r²SCAN+rVV10 predicts that Pd2CrO6 (space group P-1) (at 600 K) has a cubic forces at classical thermal displacements percent of harmonic of 21, a four phonon percent of heat carrying phonons scattering of 15 and a tunnelling percent of conductivity of 5. r²SCAN predicts that tellurium trioxide (space group #62) (absolute temperature 300 K) has a cubic forces at classical thermal displacements percent of harmonic of 13, a four phonon percent of heat carrying phonons scattering of 2 and a tunnelling percent of conductivity of 1. r²SCAN gives Co1 Mn2 Sn1 (space group #44) (absolute temperature 600 K) a cubic forces at classical thermal displacements percent of harmonic of 23, a four phonon percent of heat carrying phonons scattering of 9 and a tunnelling percent of conductivity of 12. r²SCAN predicts that Sr2Bi2O7 (space group Imma) (at 300 K) has a cubic forces at classical thermal displacements percent of harmonic of 16, a four phonon percent of heat carrying phonons scattering of 21 and a tunnelling percent of conductivity of 24. r²SCAN predicts that Ag2 Mn1 S4 Sn1 (space group #82) (absolute temperature 300 K) has a cubic forces at classical thermal displacements percent of harmonic of 24, a four phonon percent of heat carrying phonons scattering of 34 and a tunnelling percent of conductivity of 14. r²SCAN predicts that double perovskite Sr2NdTaO6 (absolute temperature 300 K) has a cubic forces at classical thermal displacements percent of harmonic of 16, a four phonon percent of heat carrying phonons scattering of 15 and a tunnelling percent of conductivity of 23. r²SCAN gives Al1 Ga3 O6 (space group #2) (absolute temperature 300 K) a cubic forces at classical thermal displacements percent of harmonic of 14, a four phonon percent of heat carrying phonons scattering of 3 and a tunnelling percent of conductivity of 3. r²SCAN predicts that NASICON-type KSn2(PO4)3 (absolute temperature 600 K) has a cubic forces at classical thermal displacements percent of harmonic of 18, a four phonon percent of heat carrying phonons scattering of 43 and a tunnelling percent of conductivity of 61. r²SCAN+rVV10 gives Cs1 Gd1 S2 (space group #194) (absolute temperature 600 K) a cubic forces at classical thermal displacements percent of harmonic of 28, a four phonon percent of heat carrying phonons scattering of 16 and a tunnelling percent of conductivity of 5. r²SCAN+U gives La2 Ni1 O6 Pt1 (space group #14) (absolute temperature 300 K) a cubic forces at classical thermal displacements percent of harmonic of 17, a four phonon percent of heat carrying phonons scattering of 5 and a tunnelling percent of conductivity of 7. r²SCAN gives Sr5Co2N4 (space group P4/ncc) (at 300 K) a cubic forces at classical thermal displacements percent of harmonic of 21, a four phonon percent of heat carrying phonons scattering of 6 and a tunnelling percent of conductivity of 15. r²SCAN+rVV10 predicts that Ba1 La2 Mn1 Se5 (space group #140) (absolute temperature 300 K) has a cubic forces at classical thermal displacements percent of harmonic of 19, a four phonon percent of heat carrying phonons scattering of 14 and a tunnelling percent of conductivity of 19.